First-principles data

formula; symmetry; case; functional; result
MnRhZn6; #123; (111) facet; DFT-r2SCAN; E_vac − EF 4.34 eV
P6_3/mmc La(0001) deposited on P6_3/mmc MoSe2(0001); -; -; r²SCAN+rVV10; "minimum interfacial distance 3.02 Å; interface dipole -1.07 eV"